Computed values

formula; symmetry; method; result
YCo2GeB; No. 107; r2SCAN meta-GGA; resistivity times mean free path along worst axis 18.8 ×10⁻¹⁶ Ω m²
HfNi6Si4; No. 187; r2SCAN meta-GGA; resistivity times mean free path along worst axis 17.7 ×10⁻¹⁶ Ω m²
Sr3In2Ge; No. 63; r2SCAN meta-GGA; resistivity times mean free path along worst axis 167 ×10⁻¹⁶ Ω m²
Ag3Br4; No. 141; r2SCAN+rVV10; resistivity times mean free path along worst axis 405 ×10⁻¹⁶ Ω m²
Sr2In5Sn; No. 107; r2SCAN meta-GGA; resistivity times mean free path along worst axis 23.9 ×10⁻¹⁶ Ω m²
tetragonal germanium phosphide; -; r2SCAN meta-GGA; resistivity times mean free path along worst axis 64.7 ×10⁻¹⁶ Ω m²
EuGa2Al2; I4/mmm; r2SCAN meta-GGA; "resistivity times mean free path along worst axis 28.9 ×10⁻¹⁶ Ω m²; spin polarisation of current -13 %"
Sc6NiCu5; No. 65; r2SCAN meta-GGA; resistivity times mean free path along worst axis 12.8 ×10⁻¹⁶ Ω m²
BaSr3Ca2; Cmcm; r2SCAN meta-GGA; "resistivity times mean free path along worst axis 67.2 ×10⁻¹⁶ Ω m²; spin polarisation of current 41 %"
LaFeSn2; No. 2; r2SCAN meta-GGA; resistivity times mean free path along worst axis 58.9 ×10⁻¹⁶ Ω m²
Sr3Zn2Al9; No. 71; r2SCAN meta-GGA; resistivity times mean free path along worst axis 21.6 ×10⁻¹⁶ Ω m²
Ta4NbMo; No. 12; r2SCAN meta-GGA; resistivity times mean free path along worst axis 10.9 ×10⁻¹⁶ Ω m²
Ti2PtSi2; No. 12; r2SCAN meta-GGA; resistivity times mean free path along worst axis 25.5 ×10⁻¹⁶ Ω m²
Y2NbMnSi2; No. 115; r2SCAN meta-GGA; "resistivity times mean free path along worst axis 30.7 ×10⁻¹⁶ Ω m²; spin polarisation of current 22 %"
Mg12CuIn3; No. 123; r2SCAN meta-GGA; resistivity times mean free path along worst axis 14.8 ×10⁻¹⁶ Ω m²
Ca8Cu2Al; C2/m; r2SCAN meta-GGA; resistivity times mean free path along worst axis 36.8 ×10⁻¹⁶ Ω m²
MoFe2Pt; No. 119; r2SCAN meta-GGA; "resistivity times mean free path along worst axis 16.7 ×10⁻¹⁶ Ω m²; spin polarisation of current -39 %"
Ti6RhGa5; No. 71; r2SCAN meta-GGA; resistivity times mean free path along worst axis 30.7 ×10⁻¹⁶ Ω m²
BaScMgSn2; I-4m2; r2SCAN meta-GGA; "resistivity times mean free path along worst axis 45.4 ×10⁻¹⁶ Ω m²; spin polarisation of current 13 %"
Sr3Ce2UN6; No. 12; r2SCAN meta-GGA; "resistivity times mean free path along worst axis 99.7 ×10⁻¹⁶ Ω m²; spin polarisation of current 91 %"
Sr3Al2Sn3; No. 63; r2SCAN meta-GGA; resistivity times mean free path along worst axis 157 ×10⁻¹⁶ Ω m²
Ti12In3Sn; Pmmm; r2SCAN meta-GGA; "resistivity times mean free path along worst axis 19.4 ×10⁻¹⁶ Ω m²; spin polarisation of current -12 %"
ScHfAu2Ga2; No. 187; r2SCAN meta-GGA; resistivity times mean free path along worst axis 25.3 ×10⁻¹⁶ Ω m²
SrCu2Bi2; P21/m; r2SCAN+rVV10; resistivity times mean free path along worst axis 55.0 ×10⁻¹⁶ Ω m²